compound & space group & system & method & result \\
\hline
La$_{2}$Be$_{2}$SiO$_{7}$ & No. 15 & - & r²SCAN & max. principal κ$_{L}$ (300 K, BTE, r2SCAN) 7.12 W/m-K \\
In$_{2}$Te$_{2}$S & No. 44 & - & r2SCAN+rVV10 & max. principal κ$_{L}$ (300 K, BTE, r2SCAN) 4.41 W/m-K \\
PbSn$_{2}$Te$_{3}$ & No. 36 & temperature: 300 & r2SCAN+rVV10 & max. principal κ$_{L}$ (300 K, BTE, r2SCAN) 0.99 W/m-K; directionally averaged lattice thermal conductivity κ$_{l}$ at 300 K for a monoisotopic composition (Peierls–Boltzmann equation, r2SCAN) 0.80 W/m-K; 4ph scattering rate Γ$_{4ph}$ normalised by the total rate for heat-carrying modes at 300 K (BTE with r2SCAN force constants) 14.9 %; Λ at κ$_{cum}$/κ$_{L}$ = 0.5 (r2SCAN phonon BTE, 300 K) 10.4 nm; r2SCAN phonon thermal conductivity in the a direction at 300 K from Boltzmann transport theory 0.99 W/m-K; lattice thermal conductivity along the b axis at 300 K (BTE, r2SCAN) 0.50 W/m-K \\
pyroxene-type BiGaO$_{3}$ & - & - & r²SCAN & max. principal κ$_{L}$ (300 K, BTE, r2SCAN) 4.02 W/m-K \\